We ran r2SCAN+rVV10 on the (010) surface of Sr2Ni2Sn2N (C2/m) (8.3 Å film) and found that its work function Φ is 3.8 eV.
We ran r2SCAN+rVV10 with HSE06 band edges on a vacancy on the Ba sublattice in orthorhombic BaCaMgSbP (Cmc2_1, no. 36) (under the most favorable growth conditions for the defect) (remark: further charges may be stable) and found that its formation energy (charge +2, Fermi level at VBM) is 3.52 eV, its formation energy (charge +1, Fermi level at VBM) is 4.17 eV, its formation energy (charge 0, Fermi level at VBM) is 3.66 eV and its formation energy (charge -2, Fermi level at VBM) is 4.09 eV.
We ran r2SCAN meta-GGA on Na2Te2O7 (Imma) and found that its pressure dependence ∂νi/∂P of the highest-frequency vibration is 9.6 cm-1/GPa, its Gruneisen parameter of the highest phonon mode is 1.26, its lowest mode gamma of vibrations at 50 cm-1 or higher is -1.3 and its bulk modulus B is 111 GPa.
We ran HSE06 hybrid DFT on Rb2MnBr2Cl2 (Immm) and found that its theoretical band gap Eg is 4.6 eV.
We ran r2SCAN meta-GGA on CaFeBN (P4/nmm) and found that its calcium electric field gradient (Vzz) is 1.29 ×10²¹ V/m², its Ca quadrupolar asymmetry parameter ηQ is 0.00, its magnitude of e²qQ/h at the Ca site is 1.27 MHz, its highest-frequency Ca NQR line is 0.273 MHz, its iron electric field gradient (Vzz) is 2.29 ×10²¹ V/m² and its Fe quadrupolar asymmetry parameter ηQ is 0.00.
We ran r2SCAN + SOC on electrons in BaCN2 (R-3c) and found that its Seebeck coefficient (1e+18 cm⁻³ doping, 300 K) is -470 μV/K, its Seebeck coefficient (1e+19 cm⁻³ doping, 300 K) is -276 μV/K, its Seebeck coefficient (1e+20 cm⁻³ doping, 300 K) is -107 μV/K and its Seebeck coefficient (1e+21 cm⁻³ doping, 300 K) is -22 μV/K.
We ran r2SCAN meta-GGA on tetragonal lanthanum scandium platinum silicide (La2ScPt4Si3) (P-4m2, no. 115) and found that its dNN(Pt–Si) is 2.42 Å, its dNN(Sc–Pt) is 2.62 Å and its dNN(La–Pt) is 3.28 Å.
When α-ZnP2 (P43212) is calculated with r2SCAN meta-GGA, the maximum TSM electromechanical coupling k² is 0.0 %, the maximum clamped-film piezoelectric constant e31,f is 0.01 C m⁻² and the maximum piezoelectric energy-harvesting figure of merit (FOM) is 0 GPa.
We ran r2SCAN meta-GGA on NiSiTe (Pca21) and found that its worst-axis resistivity scaling figure of merit ρ0 × λ is 97.3 ×10⁻¹⁶ Ω m².
We ran PET-OMAD-S (machine-learned potential) on Ba2SrS3 (P-3m1) and found that its Voigt–Reuss–Hill shear modulus is 25.82 GPa, its isotropic Young's modulus in the Voigt–Reuss–Hill (VRH) scheme is 65.42 GPa, its elastic constant C11 is 78.37 GPa, its elastic constant C12 is 26.42 GPa, its elastic constant C13 is 34.80 GPa and its elastic constant C33 is 72.16 GPa.
We ran r2SCAN meta-GGA on tetragonal gold aluminum germanide (Au6AlGe) (I4/mmm, no. 139) and found that its real part of the dielectric function at 633 nm is -13 and its ε2 at 633 nm is 23.
We ran r2SCAN meta-GGA on Heusler Ru2TiGa (Fm-3m, no. 225) and found that its ruthenium 4d density of states at the Fermi energy per eV per ruthenium atom is 1.03, its titanium 3d density of states at the Fermi energy per eV per titanium atom is 0.47, its gallium 4s density of states at the Fermi energy per eV per gallium atom is 0.065 and its gallium 4p density of states at the Fermi energy per eV per gallium atom is 0.40.
When orthorhombic cesium cadmium zirconium sulfide (Cs2CdZrS4) (Fddd, no. 70) is calculated with r2SCAN+rVV10, the volume is 34 Å3/atom.
When La3Cr4AmO12 (Pm) is calculated with r2SCAN+U, the net spin moment is 0.3 μB per atom.
When tetragonal YPd8Pt4 intermetallic (I4/mmm, no. 139) is calculated with r2SCAN meta-GGA, the volume is 16 Å3/atom.
We ran r2SCAN meta-GGA on DyZn12 (I4/mmm) and found that its ωp is 5.9 eV, its root-mean-square Fermi velocity is 1.08 ×10⁶ m/s, its ω_log is 13 meV, its ħω̄_2 is 15 meV, its Eliashberg function moment 2∫ω α²F(ω) dω is 65 meV² and its λ-weighted median phonon energy is 12 meV.
When orthorhombic La5Co2In intermetallic (Immm, no. 71) is calculated with r2SCAN meta-GGA, the absorptive part of the interband relative permittivity at 0.5 eV is 89, the absorptive part of the interband relative permittivity at 0.75 eV is 59, the absorptive part of the interband relative permittivity at 1 eV is 41, the absorptive part of the interband relative permittivity at 1.25 eV is 30, the absorptive part of the interband relative permittivity at 1.5 eV is 26 and the absorptive part of the interband relative permittivity at 2 eV is 21.
When CsCl-type YRh is calculated with DFT-LDA, the theoretical band gap Eg is 0.0 eV.
We ran r2SCAN+U shifted to the HSE06 gap on Li2Cr3WO8 (Cc) and found that its theoretical E_onset − Eg is 0.29 eV, its lowest photon energy with direct absorption coefficient α_dir ≥ 10 μm⁻¹ is 3.00 eV, its coefficient of direct absorption for 589 nm light is 1.9 per μm and its ideal PCE at 0.5 μm absorber thickness (direct transitions only) is 23.0 %.
When trigonal RbCr(SO4)2 (P-3, no. 147) (at a temperature of 300 K) is calculated with r2SCAN+U, the median speed of the phonons responsible for heat conduction along the hardest heat-flow direction is 1.7 km s⁻¹.
We ran r2SCAN meta-GGA on cubic Rb3TeH (Pm-3m, no. 221) (cell parameters taken from K3TeH) and found that its theoretical band gap Eg is 3.3 eV.
When rhombohedral ZnInPS (R3m, no. 160) (at a temperature of 600 K) is calculated with r2SCAN meta-GGA, the median mean free path of heat carriers is 73 nm, the median vg (heat carriers) is 2.5 km s⁻¹ and the median τ of heat-carrying phonons is 26 ps.
We ran r2SCAN+rVV10 on orthorhombic barium aluminum tin sulfide (Ba2AlSnS5) (Cmc2_1, no. 36) and found that its barium 5d density of states at the Fermi energy per eV per barium atom is 0.046, its aluminum 3p density of states at the Fermi energy per eV per aluminum atom is 0.013, its tin 5s density of states at the Fermi energy per eV per tin atom is 0.39, its tin 5p density of states at the Fermi energy per eV per tin atom is 0.052 and its sulfur 3p density of states at the Fermi energy per eV per sulfur atom is 0.13.
We ran r2SCAN+U on HfVO4 (C2/m) (at 300 K) and found that its lattice thermal conductivity κL in the a direction is 6.9 W m-1 K-1, its lattice thermal conductivity along the b axis is 9.8 W m-1 K-1 and its κL along c is 6.0 W m-1 K-1.